Simulation summary

chalcopyrite ZnSiAs2 (1 0 0) | r²SCAN | specific surface energy 0.91 J m⁻²
orthorhombic PrBO3, O self-interstitial (O_{i}) | r2SCAN with HSE06 band edges (remark: further charges may be stable) | E_ZPL (electron capture, initial charge 0) 3.65 eV | structural relaxation energy after a defect of charge 0 captures an electron 3.81 eV
NbReS3Se in P3m1 | rVV10 (remark: without LO-TO splitting) | highest phonon wavenumber at q = 0 (without LO–TO splitting) 384 cm⁻¹
Sc2AlB6 in P6/mmm | r²SCAN | real permittivity ε′ at 633 nm 2.7 | dielectric loss factor ε″ at 633 nm wavelength 6.5
Ta5Au (1 3 1) in Cmmm | r²SCAN | specific surface energy 2.46 J m⁻²
BaMgTl in P4/nmm | r²SCAN | D(EF) with spin-orbit interaction 0.58 per eV per atom
Ti2V2Mo5 in P1 | r²SCAN | formation energy per atom -0.10 eV atom⁻¹
SeS2 in P1 | r²SCAN | n for E ∥ (θ = 88° from z, φ = 174° from x) 2.053 | n for E ∥ (θ = 88° from z, φ = −96° from x) 2.307 | n for E ∥ (θ = 3° from z, φ = 40° from x) 2.448
Ti5MnGa2 in I4/mmm | r²SCAN | bare Drude plasma energy 2.93 eV | smallest principal Drude plasma energy ħω_p 2.31 eV | energy of the lowest plasmon mode 16.79 eV | solar absorptance at zero transmittance 44 % | visible light transmission (VLT) through a 10 nm film 20 % | hyperbolic bandwidth 0.00 eV
CsAgO2 in Pmmm | PBEsol | directionally averaged hole effective mass (harmonic mean) 1.812 m_e | Voigt–Reuss–Hill shear modulus 21.87 GPa | modulus of elasticity (Hill average) 56.61 GPa | polycrystalline Poisson's ratio ν (Hill average) 0.294 | polycrystalline P-wave velocity 3.546 km/s
MgZnTeSe in R3m | r2SCAN+rVV10 | Mg-site Vzz 0.44 ×10²¹ V/m² | EFG asymmetry parameter η at the Mg site 0.00 | magnitude of the Mg quadrupole coupling constant 2.13 MHz | highest zero-field quadrupole resonance frequency of the Mg nuclei 0.640 MHz | Zn-site Vzz -0.25 ×10²¹ V/m² | EFG asymmetry parameter η at the Zn site 0.00
Ca2InOsO6 in P21/c | r²SCAN | nearest-neighbour bond length d(Os–O) 1.97 Å | nearest-neighbour bond length d(In–O) 2.15 Å | nearest-neighbour bond length d(Ca–O) 2.31 Å
Pd2Au13 in P-1 | r²SCAN | density of states at the Fermi level 0.28 per eV per atom
Ga2AlP2Sb in Cm | evGW@r2SCAN | calculated minimum direct band gap 1.743 eV
La3Y2ScTe6 in C2/m | r2SCAN+rVV10 | shear modulus G 25.3 GPa | Young's modulus of elasticity 67.1 GPa | ν 0.33 | calculated density 6.36 g/cm3 | incompressibility K 64.5 GPa | universal anisotropy factor AU 6.5
Mo2Ir in I4/mmm | RPA@r2SCAN | formation energy per atom -0.11 eV atom⁻¹
KAt in Fm-3m | r2SCAN+rVV10 shifted to the HSE06 gap | long-wavelength limit of the optical refractive index n∞ 1.82 | electronic contribution to the dielectric constant 3.30 | index of refraction n for 589 nm light 1.87 | Abbe number Vd 20 | energy at which direct absorption first reaches 1 per micrometre 3.95 eV | calculated energy difference ΔE (absorption onset minus band gap) 0.01 eV
Ba2Sr6RhAu in Fm-3m, Mössbauer signal from 197Au nuclei | r²SCAN | quadrupole splitting ΔEQ of Au 0.00 mm/s
perovskite SrHfS3 in Pnma | r²SCAN | atomic volume 23.3 A^3/atom
KTlI2 (11-20) in R-3m, 7.4 Å film | LDA | surface ionisation energy 5.04 eV
Pt7Ni in Fm-3m | EAM (force field) | softest optical mode frequency at q = 0 (negative if unstable) 68.77 cm⁻¹
Fe2GeO4 in I41/a | r2SCAN+U and PBEsol+U | highest polar LO phonon frequency 743 cm⁻¹
YScMn2CSi2 (0 1 0) in Cm, 7.4 Å film | PBEsol | DOS near EF (about ±0.2 eV) 0.651 states/eV per atom | spin polarisation near the Fermi level 10.80 % | maximum site-projected spin moment 2.035 μB
NbSi in P213 | r²SCAN | abs. cross section per particle volume (small sphere in water, 400–700 nm) 13 μm²/μm³ | abs. cross section per particle volume (small sphere in water, 700–1350 nm) 5.0 μm²/μm³